First-principles data

Within DFT (r2SCAN), cubic AgCu4Pd (F-43m) is found to have a permittivity at 633 nm (ε1) of -7.1 and a permittivity at 633 nm (ε2) of 22. orthorhombic Al2Pd8Mg (Immm) was studied in DFT (r2SCAN), where its permittivity at 633 nm (ε1) equals -5.5 and its permittivity at 633 nm (ε2) equals 19. hexagonal Ga2Cu3Sr (P6/mmm) was studied in DFT (r2SCAN), where its permittivity at 633 nm (ε1) equals -11 and its permittivity at 633 nm (ε2) equals 15. Within DFT (r2SCAN), tetragonal GaInCu2Pd2Zr2 (P-4m2) is found to have a permittivity at 633 nm (ε1) of 0.00 and a permittivity at 633 nm (ε2) of 15.